{"formula": "cobalt indium chromium selenide (CoInCr4Se8)", "sg": "F-43m", "xc": "r2SCAN+SOC", "orbital moment μL of Co for spins parallel to the a axis [μ_B]": 0.111, "orbital moment μL of Cr for spins parallel to the a axis [μ_B]": -0.005}
{"formula": "intermetallic SrMgPd2", "sg": "R-3m", "case": "(11-20) surface plane, slab thickness = 6.8 Å", "xc": "PBEsol", "E_vac − EF [eV]": 3.57}
{"formula": "TlGeI2Br", "sg": "I4cm", "xc": "r2SCAN+rVV10", "ΔEf [eV per atom]": -0.52}
{"formula": "TiV(PO4)3", "sg": "R3c", "xc": "r²SCAN", "Bader partial charge averaged over Ti sites [e]": 2.50, "Bader partial charge averaged over V sites [e]": 2.49, "Bader partial charge averaged over P sites [e]": 3.92, "Bader partial charge averaged over O sites [e]": -1.39}